crystal	space group	case	functional	remark	work function φ [eV]
Ag6BaF12	R-3m	(10-11) slab, top layer Ag (out of AgF2), then 2 F (out of AgF2) and 2 F	r²SCAN	-	6.94
tetragonal pentatungsten trisilicide	-	(112) slab	r²SCAN	-	4.40
Zr2HfSe3Te3	-	Br_Te center (site 3 of 3) in a sheet, substitution level 1/9	optB88-vdW	-	5.01
V5Cr4	I4/mmm	(100) surface, 8.7 Å film	r²SCAN	-	4.07
Al2CaSi2	P-3m1	(10-11) slab	r²SCAN	-	3.65
Sr2Au4Ge3Si	P-4m2	(001) surface, ending in Ge over 2 Au	r²SCAN	-	4.48
GaNiCoFe	F-43m	(110) slab	r²SCAN	-	4.89
TaRuFeAl	F-43m	(110) surface, 4.2 Å film	PBEsol	doubtful	4.57
L12 Ir3V	-	(111) slab	PBEsol	-	5.46
Hf2Si3	Pmmn	(012) slab	r2SCAN+rVV10	-	4.69
SnNi6Te2	I4mm	(100) slab, 7.5 Å thick film	PBEsol	-	4.55
MgY3N	-	(10-10) film, about 8 Å thick ({211} on the underlying cubic axes)	vdW-DF-cx	-	2.02
Nb2Y2C3	C2/m	(001) slab, 10.9 Å thick film	WC	-	3.20
Ti5SiSb2	I4/mcm	(101) surface	r²SCAN	-	3.81
AuMg4Sr	Pmma	(101) slab, top layer a half-occupied layer of Mg, then Sr	r²SCAN	-	3.05
Os2B3	P63/mmc	(10-10) surface, 7.6 Å film	BEEF-vdW	-	5.43
Cu2LiSi	Fm-3m	(110) slab, top layer Cu2LiSi, then Cu2LiSi	r²SCAN	-	4.14
BeTa2	I4/mcm	(312) slab	r²SCAN	-	4.31
NiSi3P2	P1	(102) slab, top layer 3 Si, then Si	r²SCAN	-	4.67
Ti2Sc2N3	C2/m	(31-1) slab, top layer Ti, then Sc2N3	r²SCAN	-	3.05
Ti4MgN5	Immm	(011) slab, top layer Mg, then N	r²SCAN	-	3.49
Ca2Al3	Fdd2	(100) surface, 10.1 Å film	PBEsol	-	3.17
B3PAsSb	Cm	(010) surface, 5.1 Å film	r²SCAN	-	5.58
RhCrTi2	P4/mmm	(211) slab	r²SCAN	-	3.72
Th3P4-type Nd3S4	-	(211) slab, top layer S, then Nd	r²SCAN	-	3.18
VPdS2	P-6m2	(10-10) slab, top layer V, then PdS2	r²SCAN	-	3.89
NbTaC	C2/m	(100) slab, top layer TaNb, then 2 C	r²SCAN	-	4.78
Sr8AuN4	R-3m	(01-12) surface, ending in 2 Sr over 2 N	r2SCAN+rVV10	-	2.35
GaCoGe	F-43m	(110) slab, 7.9 Å thick film	HSE06	-	4.65
Co	-	(0001) film, about 10 Å thick	PBEsol+SOC	-	5.10
Sn2Mg4Ca	P4_2/mnm	(100) slab, top layer a half-occupied layer of Ca, then Mg	r²SCAN	-	3.36
SrRu2SiP	I4mm	(001) surface, ending in half a plane of Sr over Si	r²SCAN	-	1.56